Computed values

Compound & Symmetry & Functional & Bulk elastic modulus [GPa] \\
\hline
Sc3InO & Pm-3m & DFT (r2SCAN) & 106 \\